First-principles data

- Ba3Sr12Mg (No. 123): r2SCAN meta-GGA hull distance 46 meV atom⁻¹, cohesive energy of the solid 1.81 eV/atom, DOS at the Fermi level 1.17 per eV per atom, unrenormalized Sommerfeld coefficient γ_0 44.0 mJ/(mol K²), density 2.77 g/cm^3
- AgCu2GeSe4 (I-42m): r2SCAN meta-GGA hull distance 9 meV atom⁻¹, cohesive energy of the solid 3.35 eV/atom, DOS at the Fermi level 0.70 per eV per atom, unrenormalized Sommerfeld coefficient γ_0 13.20 mJ/(mol K²), density 5.76 g/cm^3